Simulation summary

When the cesium silver lead fluoride Cs2Ag2PbF6 [C2/m] is calculated with r2SCAN, the average QTAIM charge of Cs is 0.90 e, the average QTAIM charge of Ag is 0.69 e, the average QTAIM charge of Pb is 1.59 e and the average QTAIM charge of F is -0.80 e.
We ran r2SCAN on Sc12AgAl3 intermetallic [P4/mmm] and found that its average QTAIM charge of Sc is 0.95 e, its average QTAIM charge of Ag is -2.47 e and its average QTAIM charge of Al is -2.39 e.
We ran r2SCAN on gamma-TiH [P42/mmc] and found that its average QTAIM charge of Ti is 0.90 e and its average QTAIM charge of H is -0.88 e.
We ran r2SCAN on Y2RuPt intermetallic [P4/mmm] and found that its average QTAIM charge of Y is 1.64 e, its average QTAIM charge of Ru is -1.45 e and its average QTAIM charge of Pt is -1.82 e.
When Cs1 K1 Nb1 S2 Se1 [P-1] is calculated with r²SCAN+rVV10, the average QTAIM charge of Cs is 0.81 e, the average QTAIM charge of K is 0.84 e, the average QTAIM charge of Nb is 1.64 e, the average QTAIM charge of Se is -1.09 e and the average QTAIM charge of S is -1.10 e.
When MnPd9Ag2 [P4/mmm] is calculated with r2SCAN, the average QTAIM charge of Mn is 0.99 e, the average QTAIM charge of Pd is -0.15 e and the average QTAIM charge of Ag is 0.16 e.
We ran r²SCAN+rVV10 on the thallium mercury gold sulfide TlHgAuS2 [P2/c] and found that its average QTAIM charge of Tl is 0.64 e, its average QTAIM charge of Hg is 0.55 e, its average QTAIM charge of Au is 0.02 e and its average QTAIM charge of S is -0.60 e.
We ran r²SCAN+U on Ba3Fe2TiO9 [P-3m1] and found that its average QTAIM charge of Ba is 1.58 e, its average QTAIM charge of Fe is 1.94 e, its average QTAIM charge of Ti is 2.33 e and its average QTAIM charge of O is -1.22 e.